{"compound": "pyrite-type OsS2", "method": "vdW-DF", "unit cell volume [Å³]": 192.1, "number of formula units Z": 4}
{"compound": "Ca3Pd2Zn9", "space_group": "Immm", "method": "r²SCAN", "unit-cell volume (28 atoms) [Å³]": 502.9}
{"compound": "BaCaO4", "space_group": "C2/m", "method": "r²SCAN+D3(BJ)", "cell volume V [Å³]": 176.9, "number of atoms in the cell": 12}
{"compound": "ZnIn2SnO6", "space_group": "Ibca", "method": "r²SCAN+rVV10", "unit cell volume [Å³]": 980.0, "number of formula units Z": 8}
{"compound": "LiIn", "space_group": "P63/mmc", "method": "r²SCAN", "unit cell volume [Å³]": 164.1, "number of formula units Z": 4}
{"compound": "NaAu3O2", "space_group": "P-3m1", "method": "MACE-MPA-0 (machine-learned potential)", "volume of the conventional unit cell (Z = 1) [Å³]": 135.1}
{"compound": "HfOI2", "space_group": "Cm", "method": "r²SCAN+D3(BJ)", "cell volume V (8 atoms) [Å³]": 191.8}
{"compound": "Rh3Co13", "space_group": "Cmm2", "method": "GGA-PBEsol", "cell volume V (32 atoms) [Å³]": 353.7}
{"compound": "C12H14N2O2S4", "space_group": "P21/c", "method": "HSE06+D3", "unit cell volume [Å³]": 759.0, "number of atoms in the cell": 68}
{"compound": "La24V7BO48", "space_group": "Pm", "method": "HSE", "unit-cell volume [Å³]": 1262, "number of formula units Z": 1}
{"compound": "GaIn3O6", "space_group": "R3", "method": "GGA-PBEsol", "cell volume (hexagonal axes, 30 atoms) [Å³]": 358.4}
{"compound": "Sc2FeSi2", "space_group": "C2/m", "method": "r²SCAN", "cell volume V (Z = 4) [Å³]": 328.8, "volume per atom [Å³]": 16.44}